First-principles data

r2SCAN predicts that LiPuO₂(PO₄) (P1̄, triclinic) has a ΔHf of -2.62 eV atom⁻¹. LDA gives ordered GaSe₀.₅S₀.₅ (P6̄m2, hexagonal) a ΔHf of -0.63 eV atom⁻¹. r2SCAN gives Fe₃Te₄ (I4̄2m, tetragonal) a ΔHf of 0.02 eV atom⁻¹. LDA gives Mo₂BP (P6₃/mmc, hexagonal) a ΔHf of -0.47 eV atom⁻¹.